Computed values

Formula	Space group	System	Theory	Remark	Result
FrGdHgS3	No. 63	-	r2SCAN+rVV10	-	me* (DOS) 0.34 m_0; 300 K effective density of conduction-band states NC 5e+18 cm⁻³; splitting between the lowest CB and the next like-spin CB 0.53 eV; effective mass of holes 1.4 m_0; hole density-of-states effective mass 2.0 m_0; VB effective density of states at room temperature 6.9e+19 cm⁻³
PuNi5	No. 191	-	r2SCAN	-	λ at the reflectance dip 690 nm; minimum reflectance of the dip 61 %
NiIn5	I4/mcm	-	N12	-	DOS near EF (about ±0.4 eV) 0.374 states/eV per atom
SrRuOsO6	No. 149	-	LDA	-	maximum site-projected spin moment 0.001 μB
Sc6NiBi2	No. 189	-	r2SCAN	-	magnetization M 0.47 μB per atom
PtAgCuAl	Pmmm	-0.8% biaxial strain in the (001) plane	PBEsol	-	DOS near EF (about ±0.2 eV) 0.366 states/eV per atom; average vF 7.196 10⁵ m/s; elastic strain energy 1.393 meV atom⁻¹; mean in-plane normal stress in the tension-positive convention -1.992 GPa
Rb2CaThTe4	No. 10	-	r2SCAN+rVV10	-	me*[010] 0.43 m_0; effective mass of electrons in the [101] direction 0.68 m_0; electron effective mass along a direction 5° from [10−1] 5.5 m_0
trigonal TiSe2 (0001)/rhombohedral CdCl2 (0001) contact	-	-	r2SCAN+rVV10 with HSE06 band edges	this method failed a lab check: a barrier's change between two metals on one substrate	Ec − EF at the interface 1.36 eV; EF − Ev at the interface 3.50 eV